[GFN1-xTB (tight binding)] Ge₃C₂ (R3m): conventional cell volume (hexagonal axes) = 461.3 Å³, number of atoms in the cell = 30
[DFT (r2SCAN)] GaAlSb2 (Pmm2): conventional cell volume = 350.5 Å³, number of atoms in the cell = 12